We ran r2SCAN on Hf₃TiZn₄ (#123) and found that its bulk modulus is 122 GPa.
When Sc₁₂TiIn₃ (#123) is calculated with r2SCAN, the formation energy is -0.2 eV per atom.
We ran r²SCAN with HSE06 band edges on a missing P atom in HgP₂ (#96) (Wyckoff position 8b at (0.02, 0.02, 0.63)) (remark: further charges may be stable) and found that its zero phonon line (electron capture at charge 0) is 1.07 eV, its relaxation energy (electron capture at charge 0) is 0.22 eV, its mean phonon energy (electron capture at charge 0) is 21 meV, its lower bound on the Huang Rhys factor (electron capture at charge 0) is 10.7, its classical barrier to nonradiative capture (electron capture at charge 0) is 0.81 eV and its emission peak if radiative (electron capture at charge 0) is 0.85 eV.
We ran r2SCAN on amorphous Si₂₃.₈La₁₂.₂O₆₀.₁N₃.₈ (remark: a learned potential made the glass) and found that its formation energy is -3.077 eV/atom.